Task: estimate the r2SCAN meta-GGA result for Rb2CsKAg4S4 in C2/m (+2% biaxial strain in the (100) plane).
Answer: lowest Γ-point phonon frequency excluding acoustic modes (imaginary reported as negative) 46.66 cm⁻¹